{"compound": "Hf2N2Te", "space_group": "Cmc21", "method": "HSE", "magnetic moment [μB per formula unit]": 0.00}
{"compound": "CoBe", "space_group": "#221", "method": "r²SCAN", "magnetic moment [μB per formula unit]": 0.45}
{"compound": "PtMn₅As₂", "space_group": "#129", "method": "r2SCAN+rVV10", "magnetic moment [μB per formula unit]": 0.75}
{"compound": "InPd₆Mn", "space_group": "#123", "method": "GGA-PBEsol", "magnetic moment [μB per formula unit]": 4.08}
{"compound": "VAlLiO₄", "space_group": "#74", "method": "r²SCAN", "magnetic moment [μB per formula unit]": 0.00}
{"compound": "YB₂C", "space_group": "#166", "method": "r²SCAN", "magnetic moment [μB per formula unit]": 0.00}
{"compound": "La₃SbN", "space_group": "#194", "method": "r2SCAN+rVV10", "magnetic moment [μB per formula unit]": 0.55}
{"compound": "CoLa₂H₂", "space_group": "#139", "method": "GGA-PBE", "magnetic moment [μB per formula unit]": 0.00}
{"compound": "NbTa₂Se₂S₄", "space_group": "#8", "method": "r2SCAN+rVV10", "magnetic moment [μB per formula unit]": 0.00}
{"compound": "WSbO₅", "space_group": "#9", "method": "r2SCAN+rVV10", "magnetic moment [μB per formula unit]": 0.00}
{"compound": "V₄B₅C", "space_group": "#63", "method": "GGA-PBE", "magnetic moment [μB per formula unit]": 0.00}
{"compound": "K2PuCl6", "space_group": "C2/m", "method": "r2SCAN+rVV10", "remark": "the magnetic order is undecided", "magnetic moment [μB per formula unit]": 4.00}
{"compound": "Mo₂VS₃Se₃", "space_group": "#156", "method": "HISS", "remark": "doubtful; another spin order may be lower", "magnetic moment [μB per formula unit]": 1.02}
{"compound": "Ga₉Sb₈N", "space_group": "#1", "method": "r²SCAN", "magnetic moment [μB per formula unit]": 0.00}
{"compound": "Co₄Cu₃CaO₁₂", "space_group": "#204", "method": "r2SCAN+U", "magnetic moment [μB per formula unit]": 0.42}
{"compound": "TiHf₈ScN₁₂", "space_group": "#10", "method": "r²SCAN", "magnetic moment [μB per formula unit]": 0.00}
{"compound": "In₂Ca₂O₅", "space_group": "#46", "method": "r²SCAN", "magnetic moment [μB per formula unit]": 0.00}
{"compound": "Pd₃CoHg₂Se₆", "space_group": "#164", "method": "r²SCAN", "magnetic moment [μB per formula unit]": 0.00}
{"compound": "sodium ditungstate", "space_group": "#4", "method": "r²SCAN", "magnetic moment [μB per formula unit]": 0.00}
{"compound": "TcNb₂Zr", "space_group": "#71", "method": "r²SCAN", "magnetic moment [μB per formula unit]": 0.00}
{"compound": "CoDySi", "space_group": "#62", "method": "DFT-LDA", "remark": "other calculations of this phase find no net moment", "magnetic moment [μB per formula unit]": 4.88}
{"compound": "NiYSi", "space_group": "#62", "method": "r²SCAN", "magnetic moment [μB per formula unit]": 0.00}
{"compound": "Mn₃CrP₄", "space_group": "#6", "method": "GGA-PBE", "magnetic moment [μB per formula unit]": 5.54}
{"compound": "CdKBS₃", "space_group": "#1", "method": "r²SCAN", "magnetic moment [μB per formula unit]": 0.00}